Calculated properties

compound  space group  theory  volume of the unit cell (hexagonal axes, Z = 3) [Å³]
SnZrO3  R3m  GGA-PBEsol  217.0